Computed values

Within r2SCAN with the coupling to phonons, CdCu2Zr (space group Fm-3m, #225) is found to have an electronic specific heat coefficient γ calculated with r2SCAN of 3.91 mJ/(mol K²). Within r2SCAN with the coupling to phonons, NbTcAl (space group P4/nmm) is found to have an electronic specific heat coefficient γ calculated with r2SCAN of 3.51 mJ/(mol K²). Within r2SCAN with the coupling to phonons, TiScLiB6 (space group P6mm, #183) is found to have an electronic specific heat coefficient γ calculated with r2SCAN of 8.65 mJ/(mol K²).